Simulation summary

With DFT (r2SCAN), we obtain for Ca2MgZn4Si3 (space group P-4m2) an energy above hull of 43 meV/atom, a cohesive energy of 2.91 eV/atom, a states at Fermi level of 0.19 per eV per atom, an unenhanced Sommerfeld coefficient of 4.6 mJ/(mol K²) and a density of 4.06 g/cm³.